DFT results

monoclinic NaSnICl2 [P2_1/m, #11] by r2SCAN+rVV10 shifted to the HSE06 gap → lowest photon energy with direct absorption coefficient α_dir ≥ 1 μm⁻¹ 3.58 eV, calculated absorption onset relative to the band gap 0.08 eV, lowest photon energy with direct absorption coefficient α_dir ≥ 10 μm⁻¹ 3.85 eV, direct absorption coefficient at 589 nm 0.00 per μm, ideal solar cell efficiency for a 0.5 μm thick absorber with direct absorption only 0.9 %